DFT results

Formula & Space group & Theory & Result \\
\hline
SbAs7Cl20 & No. 1 & rev-vdW-DF2 & conventional cell volume (Z = 1) 858.2 Å³; volume per atom 30.65 Å³ \\
AgCa4GeN2 & No. 38 & r²SCAN & cell volume V 325.2 Å³; number of atoms in the cell 16 \\
Zr2Hf4Mg3N3 & No. 2 & HISS & unit cell volume 208.4 Å³; number of formula units Z 1 \\
Zn3SO2 & No. 36 & r²SCAN & unit cell volume 336.4 Å³; number of atoms in the cell 24 \\
Ag2CuBa8 & No. 12 & r²SCAN & volume of the unit cell 976.4 Å³; number of atoms in the cell 22 \\
ordered Cd0.5Zn0.5O & No. 26 & PBEsol & conventional cell volume (8 atoms) 111.2 Å³ \\
AlInNa2Se3S & No. 1 & r2SCAN+SOC & cell volume 217.5 Å³; number of formula units Z 1 \\
Al11Cu & No. 12 & r²SCAN & conventional cell volume 372.6 Å³; number of formula units Z 2; volume per atom 15.53 Å³ \\
ZnVHf & No. 129 & r²SCAN & volume of the unit cell 99.76 Å³; number of atoms in the cell 6; volume per atom 16.63 Å³ \\
Si3GeC6 & Cm & PBEsol & unit cell volume 197.2 Å³; number of atoms in the cell 20 \\
GaSr2P2O8F2 & No. 14 & PET-OMAD-S+D3(BJ) (machine-learned potential) & conventional cell volume 747.7 Å³; number of atoms in the cell 60 \\
GeBi2Se2Te2 & No. 44 & PBE & unit cell volume (14 atoms) 450.9 Å³ \\
Sn3Ru4Sc & No. 139 & r²SCAN & unit cell volume 259.8 Å³; number of atoms in the cell 16; volume per atom 16.24 Å³ \\
CdSb-type ZnSb & - & r²SCAN & unit cell volume (Z = 8) 391.8 Å³; volume per atom 24.49 Å³ \\
Al3Ir2Mn & No. 123 & PBEsol & cell volume 77.95 Å³; number of atoms in the cell 6 \\
Nb2O5 & No. 65 & MACE-MPA-0 (machine-learned potential) & volume of the conventional unit cell 202.6 Å³; number of formula units Z 2 \\